DFT results

Tl3SbS3 in R3m, rhombohedral
functional: HSE06+SOC
σ/τ at zero doping and T = 900 K: 0.00059 ×10¹⁸ per Ω m s

ScBi3S6 in P21/m, monoclinic
functional: r2SCAN+SOC
remark: The undoped crystal's own electrons and holes change the coefficient by 10 μV/K or more up to 10¹⁹ per cm³ at 900 K, and the second set's often at heavier doping and lower temperature too. Those values hang on the gap, and on giving electrons and holes the same relaxation time. r2SCAN usually makes a gap too narrow. HSE06 gives these bands a gap of 1.07 eV
σ/τ at zero doping and T = 600 K: 0.0025 ×10¹⁸ per Ω m s
σ/τ at zero doping and T = 900 K: 0.049 ×10¹⁸ per Ω m s

tetragonal InAgSe2
functional: r2SCAN+SOC
remark: The undoped crystal's own electrons and holes change the coefficient by 10 μV/K or more up to 10¹⁸ per cm³ at 600 K and up to 10¹⁹ at 900 K, and the second set's often at heavier doping and lower temperature too. Those values, of which some even have their sign reversed, hang on the gap, and on giving electrons and holes the same relaxation time. r2SCAN usually makes a gap too narrow. HSE06 gives these bands a gap of 0.90 eV
conductivity-to-relaxation-time ratio (undoped, a direction, 300 K): 0.00068 ×10¹⁸ per Ω m s
conductivity-to-relaxation-time ratio (undoped, a direction, 600 K): 0.079 ×10¹⁸ per Ω m s
conductivity-to-relaxation-time ratio (undoped, a direction, 900 K): 0.49 ×10¹⁸ per Ω m s
undoped conductivity σ along lattice vector c divided by scattering time τ at room temperature: 0.00091 ×10¹⁸ per Ω m s
undoped conductivity σ along lattice vector c divided by scattering time τ at 600 K: 0.094 ×10¹⁸ per Ω m s
undoped conductivity σ along lattice vector c divided by scattering time τ at 900 K: 0.56 ×10¹⁸ per Ω m s

W2NiB2 in Immm
functional: r2SCAN+SOC
remark: The undoped crystal's own electrons and holes change the coefficient by 10 μV/K or more up to 10²¹ per cm³ at 300 K, up to 10²¹ at 600 K and up to 10²¹ at 900 K, and the second set's often at heavier doping and lower temperature too. Those values hang on the overlap, and on giving electrons and holes the same relaxation time. r2SCAN can close a real gap. HSE06 gives these bands no gap
conductivity-to-relaxation-time ratio (undoped, a direction, 300 K): 120 ×10¹⁸ per Ω m s
conductivity-to-relaxation-time ratio (undoped, a direction, 600 K): 130 ×10¹⁸ per Ω m s
conductivity-to-relaxation-time ratio (undoped, a direction, 900 K): 140 ×10¹⁸ per Ω m s
conductivity-to-relaxation-time ratio (undoped, b direction, 300 K): 110 ×10¹⁸ per Ω m s
conductivity-to-relaxation-time ratio (undoped, b direction, 600 K): 120 ×10¹⁸ per Ω m s
conductivity-to-relaxation-time ratio (undoped, b direction, 900 K): 140 ×10¹⁸ per Ω m s

BaAg2TiS4 in I222
functional: HSE06+SOC
σ/τ at zero doping and T = 900 K: 0.0028 ×10¹⁸ per Ω m s

TaLi2O3 in C2/m, monoclinic
functional: HSE06+SOC
σ/τ at zero doping and T = 900 K: 0.0012 ×10¹⁸ per Ω m s

tetragonal AuCsBr3 perovskite
functional: r2SCAN+SOC
remark: The undoped crystal's own electrons and holes change the coefficient by 10 μV/K or more up to 10¹⁹ per cm³ at 600 K and up to 10¹⁹ at 900 K, and the second set's often at heavier doping and lower temperature too. Those values hang on the gap, and on giving electrons and holes the same relaxation time. r2SCAN usually makes a gap too narrow. HSE06 gives these bands a gap of 0.72 eV
conductivity-to-relaxation-time ratio (undoped, a direction, 300 K): 0.0047 ×10¹⁸ per Ω m s
conductivity-to-relaxation-time ratio (undoped, a direction, 600 K): 0.54 ×10¹⁸ per Ω m s
conductivity-to-relaxation-time ratio (undoped, a direction, 900 K): 3.1 ×10¹⁸ per Ω m s
undoped conductivity σ along lattice vector c divided by scattering time τ at room temperature: 0.00026 ×10¹⁸ per Ω m s
undoped conductivity σ along lattice vector c divided by scattering time τ at 600 K: 0.031 ×10¹⁸ per Ω m s
undoped conductivity σ along lattice vector c divided by scattering time τ at 900 K: 0.18 ×10¹⁸ per Ω m s

Cd2GeSiAs4 in I-4, tetragonal
functional: HSE06+SOC
conductivity-to-relaxation-time ratio (undoped, a direction, 600 K): 0.00012 ×10¹⁸ per Ω m s
conductivity-to-relaxation-time ratio (undoped, a direction, 900 K): 0.0067 ×10¹⁸ per Ω m s
undoped conductivity σ along lattice vector c divided by scattering time τ at 600 K: 0.00014 ×10¹⁸ per Ω m s
undoped conductivity σ along lattice vector c divided by scattering time τ at 900 K: 0.0073 ×10¹⁸ per Ω m s

BaSiTe3 in P-1, triclinic
functional: HSE06+SOC
σ/τ in the direction of maximum conductivity at zero doping and T = 900 K: 0.0029 ×10¹⁸ per Ω m s
undoped electrical conductivity over relaxation time along the second principal axis at 900 K: 0.00098 ×10¹⁸ per Ω m s
undoped electrical conductivity over relaxation time along the third principal axis at 900 K: 0.00059 ×10¹⁸ per Ω m s

HfScCuS4 in Imma, orthorhombic
functional: HSE06+SOC
conductivity-to-relaxation-time ratio (undoped, a direction, 600 K): 0.00071 ×10¹⁸ per Ω m s
conductivity-to-relaxation-time ratio (undoped, a direction, 900 K): 0.025 ×10¹⁸ per Ω m s
conductivity-to-relaxation-time ratio (undoped, b direction, 600 K): 0.00068 ×10¹⁸ per Ω m s
conductivity-to-relaxation-time ratio (undoped, b direction, 900 K): 0.024 ×10¹⁸ per Ω m s
undoped conductivity σ along lattice vector c divided by scattering time τ at 600 K: 0.00059 ×10¹⁸ per Ω m s
undoped conductivity σ along lattice vector c divided by scattering time τ at 900 K: 0.020 ×10¹⁸ per Ω m s

SnAgTm in P63mc, hexagonal
functional: r2SCAN+SOC
remark: The undoped crystal's own electrons and holes change the coefficient by 10 μV/K or more up to 10²⁰ per cm³ at 300 K, up to 10²¹ at 600 K and up to 10²¹ at 900 K, and the second set's often at heavier doping and lower temperature too. Those values, of which some even have their sign reversed, hang on the overlap, and on giving electrons and holes the same relaxation time. r2SCAN can close a real gap. In the DFT code and without spin-orbit coupling, HSE06 gives these bands no gap
conductivity-to-relaxation-time ratio (undoped, a direction, 300 K): 110 ×10¹⁸ per Ω m s
conductivity-to-relaxation-time ratio (undoped, a direction, 600 K): 110 ×10¹⁸ per Ω m s
conductivity-to-relaxation-time ratio (undoped, a direction, 900 K): 110 ×10¹⁸ per Ω m s
undoped conductivity σ along lattice vector c divided by scattering time τ at room temperature: 41 ×10¹⁸ per Ω m s
undoped conductivity σ along lattice vector c divided by scattering time τ at 600 K: 42 ×10¹⁸ per Ω m s
undoped conductivity σ along lattice vector c divided by scattering time τ at 900 K: 44 ×10¹⁸ per Ω m s

CaGa2As2 in R-3m
functional: HSE06+SOC
σ/τ at zero doping and T = 300 K: 0.00092 ×10¹⁸ per Ω m s
σ/τ at zero doping and T = 600 K: 0.098 ×10¹⁸ per Ω m s
σ/τ at zero doping and T = 900 K: 0.61 ×10¹⁸ per Ω m s